Calculated properties

hexagonal YGaO3 (space group P63cm); HSE06; calculated least direct gap: 4.77 eV; calculated band gap with spin-orbit coupling: 4.75 eV; density: 5.60 g/cm³; energy above competing phases: 34 meV/atom
Sc3Co2Ge3 (space group Cmcm); r2SCAN; elastic constant (C44): 75.3 GPa; elastic constant (C55): 67.8 GPa; elastic constant (C66): 78.5 GPa